DFT results

According to GGA-PBEsol, GaIrRuV [F4̄3m] has a unit-cell volume of 214.4 Å³, a number of formula units Z of 4 and a volume per atom of 13.40 Å³. According to MACE-MPA-0 (machine-learned potential), BiSb₃Se₂Te₄ [Cm] has a unit cell volume of 669.5 Å³, a number of atoms in the cell of 20 and a volume per atom of 33.47 Å³. At the r2SCAN+rVV10 level, Zn3In3GaAl3SnSbN12 [P1] shows a unit cell volume (Z = 1) of 304.1 Å³. According to GGA-PBEsol, CaCrO₄V [Imma] has a conventional cell volume of 323.9 Å³ and a number of formula units Z of 4.